[HSE06] CaBi2ZrO6 (calcium bismuth zirconium oxide) (R3): theoretical lowest direct bandgap = 4.424 eV
[mTASK] NaBrCl2 (P6_3/mmc): theoretical lowest direct bandgap = 3.116 eV
[HSE06] GeS2 (I-42d), at 4 GPa: theoretical lowest direct bandgap = 3.553 eV
[DD-RSH-CAM] K2TlPO4 (Imm2), -0.75% equibiaxial strain in (001): theoretical lowest direct bandgap = 6.720 eV
[DD-RSH-CAM] N2SeS2O2 (C2/c), P = 1.5 GPa: theoretical lowest direct bandgap = 3.020 eV
[HSE06+D3] TiCl2 (titanium(II) chloride) (C2/m), sheet, 2-layer stack: theoretical lowest direct bandgap = 1.032 eV
[HSE06] Zn2STe (R3m), +1% equibiaxial strain in (10-10): theoretical lowest direct bandgap = 1.161 eV
[HISS] LaCoPoO6 (P312), +1.5% equibiaxial strain in (0001): theoretical lowest direct bandgap = 3.811 eV
[GW (G0W0 from r²SCAN)] BiSbSSe2 (P3m1): theoretical lowest direct bandgap = 0.648 eV
[r²SCAN] BeZnSe2 (beryllium zinc selenide) (P-4m2), [001] axis strained uniaxially by -1%: theoretical lowest direct bandgap = 3.058 eV
[HSE06] B8 beryllium selenide: theoretical lowest direct bandgap = 3.347 eV; vs experiment: BeSe (zincblende, F-43m): smallest direct gap = 5.5 eV (direct gap at zone centre)
[vdW-DF2] RbSrSb (P4/nmm), (101) surface, 9.3 Å film: theoretical lowest direct bandgap = 0.814 eV
[DD-PBE0] ScGaAl2N4 (scandium gallium aluminum nitride) (P-42m), +1.5% equibiaxial strain in (001): theoretical lowest direct bandgap = 4.630 eV
[HISS] SrHN (I4mm), (110) facet, t_film = 13.2 Å: theoretical lowest direct bandgap = 2.298 eV
[WC] SiC (carborundum) (Imm2), P = 8 GPa: theoretical lowest direct bandgap = 1.552 eV; vs experiment: SiC (3C, F-43m) at ambient pressure: smallest direct gap = 6.0 eV (298 K)
[HSE06] MgLa2O4 (Cmce), (110) surface, 12.5 Å film: theoretical lowest direct bandgap = 4.440 eV
[HSE06] W2O5 (tungsten(V) oxide) (C2/c), -3% equibiaxial strain in (001) (remark: doubtful): theoretical lowest direct bandgap = 0.562 eV
[rVV10] C22H12Se4 (P-1), constrained to the C22H12S4 lattice: theoretical lowest direct bandgap = 1.437 eV
[HISS] 4H-AgI (P63mc), sheet, 1 layer: theoretical lowest direct bandgap = 3.553 eV, direction-averaged hole mass m_h (harmonic mean) = 0.531 m_e; vs experiment: bulk AgI (wurtzite, P63mc): band gap = 2.8 eV (300 K)
[BEEF-vdW] GaSiO3 (P-31m): theoretical lowest direct bandgap = 3.553 eV
[vdW-DF-cx+U] C6H14Cl2N2O2Zn (P-1), P = 6 GPa: theoretical lowest direct bandgap = 3.966 eV
[LDA] Ge3SeTe2 (Pmmn): theoretical lowest direct bandgap = 0.520 eV
[HSE06] Zn4SbPN6 (Cm): theoretical lowest direct bandgap = 2.892 eV
[HSE06] CsRbHCl (R3m), +0.8% equibiaxial strain in (0001): theoretical lowest direct bandgap = 4.504 eV, strain energy = 0.271 meV per atom, average in-plane stress (σ_xx + σ_yy)/2 (tensile > 0) = 0.152 GPa
[HSE06] Cu2CdHfSe2Te2 (Fmm2), on the lattice of Cu2CdTiSe2Te2: theoretical lowest direct bandgap = 1.704 eV
[GGA-PBEsol] Rb2SeCl4IBr (I4mm), -1.2% equibiaxial strain in (110): theoretical lowest direct bandgap = 1.892 eV
[RS-DDH] C26H10F4S4 (P21/c), at 2 GPa: theoretical lowest direct bandgap = 3.319 eV
[r²SCAN+D3(BJ)] C52H62Si2 (P-1), P = 1.5 GPa: theoretical lowest direct bandgap = 0.590 eV
[DSH] Mg3Ga2O6 (magnesium gallium oxide) (R3m): theoretical lowest direct bandgap = 6.059 eV
[PBE0-1/3] GaAl3Sb3As (Pmm2), -0.75% biaxial strain in the (100) plane: theoretical lowest direct bandgap = 2.389 eV, strain energy = 1.301 meV per atom, average in-plane stress (σ_xx + σ_yy)/2 (tensile > 0) = -1.025 GPa
[sX-LDA] FrLuS2 (francium lutetium sulfide) (R-3m): theoretical lowest direct bandgap = 2.835 eV
[optB88-vdW] In2Ga2S3Se (Cm), +3% equibiaxial strain in (100): theoretical lowest direct bandgap = 0.331 eV